Simulation summary

r2SCAN run on CaCu3Ge4O12 [Im-3] finished: magnetisation = 0.19 T
r2SCAN+U run on Mg2VF6 [P42/mnm] finished: magnetisation = 0.34 T
r2SCAN run on TlCuIF2 [P21/m] finished: magnetisation = 0.11 T
r2SCAN run on TiNiPd2Pt2 [Pmc21] finished: magnetisation = 0.067 T, spin polarisation at Fermi level = -38 %
r2SCAN+rVV10 run on C36H30Br2MnO2P2 [P1] finished: magnetisation = 0.072 T
r2SCAN run on LaHf2Zn9 [R-3m] finished: magnetisation = 0.11 T, spin polarisation at Fermi level = -17 %
r2SCAN run on Hf6Co5 [Immm] finished: magnetisation = 0.21 T, spin polarisation at Fermi level = 42 %
r2SCAN+rVV10 run on Tl2MnPa2S6 [C2/m] finished: magnetisation = 0.12 T
r2SCAN+U run on NiSbO4 [I41md] finished: magnetisation = 0.18 T, spin polarisation at Fermi level = 100 %
r2SCAN+rVV10 run on C32H26CoF6N4O6 [P-1] finished: magnetisation = 0.048 T
r2SCAN+rVV10 run on Rb4BiPu3Se8 [R-3m] finished: magnetisation = 0.34 T
r2SCAN+U run on K2TlPuBr6 [P21/c] finished: magnetisation = 0.16 T
r2SCAN run on K2Cu(CO3)2 [Fdd2] finished: magnetisation = 0.076 T
r2SCAN+rVV10 run on SrCa2SnN [P4/mmm] finished: magnetisation = 0.018 T, spin polarisation at Fermi level = -16 %
r2SCAN run on CaNi2Pt [R-3m] finished: magnetisation = 0.19 T, spin polarisation at Fermi level = -50 %
r2SCAN run on Mn2PdS4 [Fd-3m] finished: magnetisation = 0.57 T, spin polarisation at Fermi level = 77 %
r2SCAN+rVV10 run on AgMn2SnSe4 [I-42m] finished: magnetisation = 0.49 T
r2SCAN+rVV10 run on Zn-kapellasite (Cu3Zn(OH)6Cl2) finished: magnetisation = 0.18 T
r2SCAN run on NaYb(CO3)F2 [Pnma] finished: magnetisation = 0.12 T
r2SCAN run on Cu3Cr(PO4)4 [Pm] finished: magnetisation = 0.12 T
r2SCAN run on ScCo2RuB [P4/mmm] finished: magnetisation = 0.36 T, spin polarisation at Fermi level = -70 %
r2SCAN run on Gd2Co2Al [Immm] finished: magnetisation = 1.58 T, spin polarisation at Fermi level = 31 %
r2SCAN+U run on K4CuMg3F12 [I4/mmm] finished: magnetisation = 0.046 T
r2SCAN run on Sr2PdInO6 [P21/c] finished: magnetisation = 0.089 T, spin polarisation at Fermi level = -92 %
r2SCAN run on CoCr2SeS3 [Imm2] finished: magnetisation = 0.28 T
r2SCAN+U run on Cu6CoF12 [P-1] finished: magnetisation = 0.053 T, spin polarisation at Fermi level = -100 %
r2SCAN+rVV10 run on NaIn2PuI6 [R3] finished: magnetisation = 0.14 T
r2SCAN run on Sc6Sn2Ge [P-62m] finished: magnetisation = 0.34 T, spin polarisation at Fermi level = 49 %
r2SCAN run on Sc6CoGa2 [P-62m] finished: magnetisation = 0.18 T, spin polarisation at Fermi level = 77 %
r2SCAN run on YTiZn4 [F-43m] finished: magnetisation = 0.30 T, spin polarisation at Fermi level = 8 %
r2SCAN run on Ti2TaMn3 [P4/mmm] finished: magnetisation = 0.26 T, spin polarisation at Fermi level = -60 %
r2SCAN+U run on MgMnFeO4 [P4122] finished: magnetisation = 0.15 T